We ran r2SCAN on cuprous sulfide (Cu<sub>2</sub>S) [Pn-3m] and found that its Cu 3d PDOS per atom integrated over occupied states is 9.7, its Cu 3d-band center vs. VBM (occupied states) is -1.55 eV, its S 3p PDOS per atom integrated over occupied states is 5.0 and its S 3p-band center vs. VBM (occupied states) is -4.03 eV.
When titanium incorporated on the manganese sublattice (TiMn) in MnRb<sub>2</sub>F<sub>5</sub> [P4/mmm] (on 1 of 4 sublattice sites) is calculated with r2SCAN (remark: doubtful: the moment doesn't fit the electron count, so bands are partly filled on this k-mesh), the net spin magnetization integrated over the cell is 4.684 Bohr magnetons and the max. atomic spin moment m<sub>s</sub> is 4.182 Bohr magnetons.